DFT results

At the r²SCAN+rVV10 level, monoclinic K3SnTe3 (C2/m) shows a bulk modulus of 16 GPa.
At the r²SCAN level, triclinic Li7Nb8O24 (P1) shows a bulk modulus of 109 GPa.
According to r²SCAN, trigonal AgIO6Pd (P-31c) has a bulk modulus of 91 GPa.
According to r²SCAN, tetragonal B2LaNRh2 (I4/mmm) has a bulk modulus of 210 GPa.
At the PBEsol level, cubic CsHPd2 (Fd-3m) shows a bulk modulus of 68 GPa.
At the HSE06+D3 level, normal spinel magnesium aluminate shows a bulk modulus of 212 GPa. Experimentally, it has a bulk modulus of 196.9 GPa (spinel, single crystal, 298 K, adiabatic).
At the r²SCAN level, orthorhombic PtSY2 (Cmcm) shows a bulk modulus of 99 GPa.
At the r²SCAN level, CaZnOTe (P63mc) shows a bulk modulus of 55 GPa.
According to r²SCAN+U, rhombohedral B2GeMnO6 (R-3) has a bulk modulus of 168 GPa.
At the r²SCAN level, tetragonal BO4V (I-4) shows a bulk modulus of 20 GPa.
At the r²SCAN level, tetragonal MoRh4Zr5 (P4/mmm) shows a bulk modulus of 170 GPa.
According to r²SCAN+rVV10, Y2Zr4C5ClF (R3m) has a bulk modulus of 109 GPa.